Computed values

PuGe3 (Pm-3m) by DFT-PBEsol -> max. current spin polarization P_max over all directions (e–ph scattering only) 0.00 %, magnitude of the average transport spin polarization (electron–phonon scattering only) 0.00 %, phonon-limited electrical resistivity at 300 K in the lowest-resistivity direction 58.72 μΩ·cm